Simulation summary

Rb2LiBO3 [C2, No. 5]; r2SCAN; B quadrupolar coupling magnitude 2.54 MHz; maximum boron nuclear quadrupole resonance (NQR) frequency 1.27 MHz
CeCl6F2 [P-1, No. 2]; r2SCAN+rVV10 shifted to the HSE06 gap; calculated energy difference ΔE (absorption onset minus band gap) 0.32 eV; photon energy hν at the 10 per micron onset of direct absorption 2.69 eV; optical absorption coefficient for vertical transitions at a wavelength of 589 nm 4.4 per μm; ideal solar cell efficiency for a 0.5 μm thick absorber with direct absorption only 21.7 %
Ag3CuCl4 [I-42m, No. 121], Pb(Cu), on 1 of 4 sublattice sites; HSE06; calculated largest eigenvalue gap in the neighborhood of the Fermi level 1.825 eV; calculated energy of the lowest unoccupied state relative to the highest occupied state 0.000 eV
GaCr3N2 [Cmcm, No. 63]; r2SCAN; volume 10.8 Å^3/atom
YCoB2 [Pnma, No. 62]; r2SCAN; energy above the hull (EAH) 77 meV/atom; E_coh 5.80 eV per atom; ρ_calc 6.13 g/cm³
Hf2TaC2 [C2/c, No. 15], C(i); r2SCAN; binding energy for single-C insertion 2.16 eV; relaxation volume of one C interstitial -0.2 Å3; change in total magnetization of the cell upon insertion of one C atom 0.00 μB
glassy AlLaSiOxNy (Al:La:Si = 62:26:12, O:N = 83:17); r2SCAN+rVV10 (remark: a learned potential made the glass); volumetric mass density 4.145 g/cm³; modulus of elasticity in tension 112.674 GPa; average cation coordination 4.980; bond length averaged over all bonds 2.063 Å; energy of formation -2.998 eV per atom
ZnMnGeO4 [Pnma, No. 62]; r2SCAN+U; thermal expansion coefficient along the a axis at 300 K 16.8 ppm/°C; linear thermal expansion coefficient αb at 300 K 7.5 ppm/°C; linear thermal expansion coefficient along the c axis at 300 K 6.6 ppm/°C
YBO3 [Cmcm, No. 63], 600 K; r2SCAN; phonon thermal conductivity (κph) 4.1 W m⁻¹ K⁻¹; phonon thermal conductivity of the isotopically pure crystal 4.1 W m⁻¹ K⁻¹; polycrystalline lattice thermal conductivity (100 nm grain size) 3.2 W m⁻¹ K⁻¹; thermal diffusivity due to phonons 1.3 mm²/s; volumetric heat capacity at constant volume 3.26 MJ/(m³ K); anharmonic linewidth/frequency (heat-capacity-weighted, %) 3.5
CaPtGe [Imm2]; r2SCAN; Pt 5d orbital occupancy per atom 9.2; mean energy of the filled platinum 5d states measured from the Fermi level -3.15 eV; Ge 4s orbital occupancy per atom 1.6; mean energy of the filled germanium 4s states measured from the Fermi level -8.70 eV; Ge 4p orbital occupancy per atom 3.2; mean energy of the filled germanium 4p states measured from the Fermi level -3.00 eV
Ga2AmSe4 [Cccm, No. 66]; r2SCAN+rVV10 (remark: One compound that might be among its lowest competing phases, Ga5Am9Se21 (structure by analogy, space group R3, with 70 atoms in its primitive cell), went uncalculated, so the energy above the hull may be too low); energy above the hull (EAH) 17 meV/atom
Y2C2Te [C2/c]; r2SCAN; real permittivity ε′ at 633 nm 3.9; imaginary dielectric function ε2(633 nm) 4.3
NaErO2 [C2/c, No. 15], Cr(Er), at (0, 0.31, 0.25) on a 4e lattice site; r2SCAN with HSE06 band edges (remark: 4f levels left out); acceptor ionization energy (0/1−) 4.53 eV; charge-state transition level (0/1−) under the CBM 1.34 eV; charge-state transition level (1−/2−) referenced to the VBM 5.72 eV; charge-state transition level (1−/2−) under the CBM 0.15 eV
CuGaSeS [I2_12_12_1, No. 24], Fe(Cu), in the growth limit that most favours this defect; r2SCAN with HSE06 band edges; E_form (EF at midgap) 0.47 eV
Co2Mn3O8 [C2/m, No. 12], neutral V(Mn) (site 1 of 2), 26-atom supercell; PBEsol (remark: doubtful: the moment doesn't fit the electron count, so bands are partly filled on this k-mesh); density of states within about 0.4 eV of the Fermi energy 0.482 states/eV per atom; spin polarization near the Fermi level 39.91 %; net spin magnetisation per cell 2.569 μB; highest spin moment of any atom 2.401 μB
Pb3Ti2O5F4 [I4/mmm, No. 139], at 8 GPa; HSE06; calculated bandgap energy 3.13 eV